rhombohedral Ir3Mg2Ge2 in R-3m; r²SCAN; imaginary part of the interband dielectric function at 0.5 eV: 44; imaginary part of the interband dielectric function at 0.75 eV: 26; imaginary part of the interband dielectric function at 1 eV: 15; imaginary part of the interband dielectric function at 1.25 eV: 13; imaginary part of the interband dielectric function at 1.5 eV: 13; imaginary part of the interband dielectric function at 2 eV: 17
rhombohedral HgK4As2 in R-3m, (10-14) face, outermost layer K, subsurface As, from the bulk band edges; HSE06; surface ionization potential: 3.0 eV
V2Co3Si in P63/mmc; r²SCAN; reflectance (λ = 450 nm): 63 %; reflectance (λ = 550 nm): 56 %; reflectance (λ = 633 nm): 56 %; reflectance (λ = 650 nm): 56 %
Pd8InGa2 in Immm, Ni substituting for Pd (next to 2 Ga, 2 In and 7 Pd), 1 in 24; r²SCAN+rVV10 (remark: doubtful: it includes the strain energy of another functional's geometry); ΔE_sub: 0.8 eV